Ta2CrB2 in P4/mbm, p-type transport; r2SCAN + spin-orbit coupling (remark: The undoped crystal's own electrons and holes change the coefficient by 10 μV/K or more up to 10²¹ per cm³ at 300 K, up to 10²¹ at 600 K and up to 10²¹ at 900 K, and the second set's often at heavier doping and lower temperature too. Those values hang on the overlap, and on giving electrons and holes the same relaxation time. r2SCAN can close a real gap); (S²σ/τ)_max at T = 300 K 2.5 ×10¹⁰ W/(m K² s); (S²σ/τ)_max at T = 600 K 4.9 ×10¹⁰ W/(m K² s); (S²σ/τ)_max at T = 900 K 4.1 ×10¹⁰ W/(m K² s)
C12H21N2NaS in P-1, holes; HSE06 + spin-orbit coupling (remark: The holes are so heavy that they may hop rather than move in bands, which the calculation assumes); (S²σ/τ)_max at T = 300 K 2.7 ×10¹⁰ W/(m K² s); (S²σ/τ)_max at T = 600 K 1.8 ×10¹⁰ W/(m K² s); (S²σ/τ)_max at T = 900 K 1.8 ×10¹⁰ W/(m K² s)
Mg4P6N12Se in I-43m, p-type transport; HSE06 + spin-orbit coupling; (S²σ/τ)_max at T = 300 K 9.9 ×10¹⁰ W/(m K² s); (S²σ/τ)_max at T = 600 K 17 ×10¹⁰ W/(m K² s); (S²σ/τ)_max at T = 900 K 18 ×10¹⁰ W/(m K² s)
Ba3In(BO3)3 in R-3, conduction electrons; r2SCAN + spin-orbit coupling; (S²σ/τ)_max at T = 300 K 3.2 ×10¹⁰ W/(m K² s); (S²σ/τ)_max at T = 600 K 8.3 ×10¹⁰ W/(m K² s); (S²σ/τ)_max at T = 900 K 12 ×10¹⁰ W/(m K² s)
Cs2PSe5 in P-1, conduction electrons; r2SCAN + spin-orbit coupling; (S²σ/τ)_max at T = 300 K 6.9 ×10¹⁰ W/(m K² s); (S²σ/τ)_max at T = 600 K 10 ×10¹⁰ W/(m K² s); (S²σ/τ)_max at T = 900 K 10 ×10¹⁰ W/(m K² s)
Sr2ZnTeO6 in C2/m, conduction electrons; r2SCAN + spin-orbit coupling; (S²σ/τ)_max at T = 300 K 2.5 ×10¹⁰ W/(m K² s); (S²σ/τ)_max at T = 600 K 7.0 ×10¹⁰ W/(m K² s); (S²σ/τ)_max at T = 900 K 13 ×10¹⁰ W/(m K² s)
SrLaScO4 in Cmc2_1, p-type transport; HSE06 + spin-orbit coupling; (S²σ/τ)_max at T = 300 K 12 ×10¹⁰ W/(m K² s); (S²σ/τ)_max at T = 600 K 21 ×10¹⁰ W/(m K² s); (S²σ/τ)_max at T = 900 K 24 ×10¹⁰ W/(m K² s)
BeZnGe2As4 in I-4, p-type transport; r2SCAN + spin-orbit coupling (remark: The undoped crystal's own electrons and holes change the coefficient by 10 μV/K or more up to 10¹⁸ per cm³ at 900 K, and the second set's often at heavier doping and lower temperature too. Those values hang on the gap, and on giving electrons and holes the same relaxation time. r2SCAN usually makes a gap too narrow. HSE06 gives these bands a gap of 1.20 eV); (S²σ/τ)_max at T = 300 K 8.4 ×10¹⁰ W/(m K² s); (S²σ/τ)_max at T = 600 K 30 ×10¹⁰ W/(m K² s); (S²σ/τ)_max at T = 900 K 61 ×10¹⁰ W/(m K² s)
NaSb in P2_1/c, p-type transport; HSE06 + spin-orbit coupling; maximum PF/τ at 300 K with a Seebeck coefficient of at least 100 μV/K in magnitude 11 ×10¹⁰ W/(m K² s)
GaSiTe3 in P-31m, conduction electrons; HSE06 + spin-orbit coupling; maximum PF/τ at 300 K with a Seebeck coefficient of at least 100 μV/K in magnitude 9.2 ×10¹⁰ W/(m K² s)
InPO4 in Pnma, holes; r2SCAN + spin-orbit coupling; (S²σ/τ)_max at T = 300 K 23 ×10¹⁰ W/(m K² s); (S²σ/τ)_max at T = 600 K 35 ×10¹⁰ W/(m K² s); (S²σ/τ)_max at T = 900 K 35 ×10¹⁰ W/(m K² s)
SrAgP in P6_3/mmc, p-type transport; r2SCAN + spin-orbit coupling (remark: The undoped crystal's own electrons and holes change the coefficient by 10 μV/K or more up to 10¹⁸ per cm³ at 600 K and up to 10¹⁹ at 900 K, and the second set's often at heavier doping and lower temperature too. Those values hang on the gap, and on giving electrons and holes the same relaxation time. r2SCAN usually makes a gap too narrow. HSE06 gives these bands a gap of 0.89 eV); (S²σ/τ)_max at T = 300 K 5.3 ×10¹⁰ W/(m K² s); (S²σ/τ)_max at T = 600 K 14 ×10¹⁰ W/(m K² s); (S²σ/τ)_max at T = 900 K 26 ×10¹⁰ W/(m K² s)
rhombohedral MoS2, conduction electrons; r2SCAN + spin-orbit coupling (remark: The undoped crystal's own electrons and holes change the coefficient by 10 μV/K or more up to 10¹⁸ per cm³ at 900 K, and the second set's often at heavier doping and lower temperature too. Those values hang on the gap, and on giving electrons and holes the same relaxation time. r2SCAN usually makes a gap too narrow. HSE06 gives these bands a gap of 1.41 eV); (S²σ/τ)_max at T = 300 K 32 ×10¹⁰ W/(m K² s); (S²σ/τ)_max at T = 600 K 74 ×10¹⁰ W/(m K² s); (S²σ/τ)_max at T = 900 K 110 ×10¹⁰ W/(m K² s)
rhombohedral B4C in R-3m, p-type transport; r2SCAN + spin-orbit coupling; (S²σ/τ)_max at T = 300 K 35 ×10¹⁰ W/(m K² s); (S²σ/τ)_max at T = 600 K 64 ×10¹⁰ W/(m K² s); (S²σ/τ)_max at T = 900 K 90 ×10¹⁰ W/(m K² s)
SrMg2As2 in P-3m1, conduction electrons; HSE06 + spin-orbit coupling; (S²σ/τ)_max at T = 300 K 17 ×10¹⁰ W/(m K² s); (S²σ/τ)_max at T = 600 K 44 ×10¹⁰ W/(m K² s); (S²σ/τ)_max at T = 900 K 72 ×10¹⁰ W/(m K² s)
Y2(CN2)3 in R-3c, p-type transport; HSE06 + spin-orbit coupling; (S²σ/τ)_max at T = 300 K 30 ×10¹⁰ W/(m K² s); (S²σ/τ)_max at T = 600 K 38 ×10¹⁰ W/(m K² s); (S²σ/τ)_max at T = 900 K 37 ×10¹⁰ W/(m K² s)
ScSiSe3 in R-3, conduction electrons; HSE06 + spin-orbit coupling; (S²σ/τ)_max at T = 300 K 17 ×10¹⁰ W/(m K² s); (S²σ/τ)_max at T = 600 K 34 ×10¹⁰ W/(m K² s); (S²σ/τ)_max at T = 900 K 48 ×10¹⁰ W/(m K² s)
C4H5AgN2 in P2_1/c, conduction electrons; r2SCAN + spin-orbit coupling; (S²σ/τ)_max at T = 300 K 18 ×10¹⁰ W/(m K² s); (S²σ/τ)_max at T = 600 K 31 ×10¹⁰ W/(m K² s); (S²σ/τ)_max at T = 900 K 35 ×10¹⁰ W/(m K² s)
NaBa4B3N6 in Im-3m, holes; r2SCAN + spin-orbit coupling; (S²σ/τ)_max at T = 300 K 22 ×10¹⁰ W/(m K² s); (S²σ/τ)_max at T = 600 K 62 ×10¹⁰ W/(m K² s); (S²σ/τ)_max at T = 900 K 93 ×10¹⁰ W/(m K² s)
InSiTe in R-3m, conduction electrons; r2SCAN + spin-orbit coupling (remark: The undoped crystal's own electrons and holes change the coefficient by 10 μV/K or more up to 10¹⁸ per cm³ at 600 K and up to 10¹⁹ at 900 K, and the second set's often at heavier doping and lower temperature too. Those values hang on the gap, and on giving electrons and holes the same relaxation time. r2SCAN usually makes a gap too narrow. HSE06 gives these bands a gap of 0.78 eV); maximum PF/τ at 300 K with a Seebeck coefficient of at least 100 μV/K in magnitude 16 ×10¹⁰ W/(m K² s)
Zn2Ga2O5 in R3m, holes; r2SCAN + spin-orbit coupling; (S²σ/τ)_max at T = 300 K 19 ×10¹⁰ W/(m K² s); (S²σ/τ)_max at T = 600 K 38 ×10¹⁰ W/(m K² s); (S²σ/τ)_max at T = 900 K 51 ×10¹⁰ W/(m K² s)
Ba2Mg(BO3)2 in R-3m, p-type transport; r2SCAN + spin-orbit coupling; (S²σ/τ)_max at T = 300 K 6.5 ×10¹⁰ W/(m K² s); (S²σ/τ)_max at T = 600 K 15 ×10¹⁰ W/(m K² s); (S²σ/τ)_max at T = 900 K 26 ×10¹⁰ W/(m K² s)
AgAlSiTe4 in I-4, electrons; r2SCAN + spin-orbit coupling; maximum PF/τ at 600 K with a Seebeck coefficient of at least 100 μV/K in magnitude 7.7 ×10¹⁰ W/(m K² s); maximum PF/τ at 900 K with a Seebeck coefficient of at least 100 μV/K in magnitude 15 ×10¹⁰ W/(m K² s)
TlErSe2 in R-3m, conduction electrons; r2SCAN + spin-orbit coupling; (S²σ/τ)_max at T = 300 K 17 ×10¹⁰ W/(m K² s); (S²σ/τ)_max at T = 600 K 51 ×10¹⁰ W/(m K² s); (S²σ/τ)_max at T = 900 K 86 ×10¹⁰ W/(m K² s)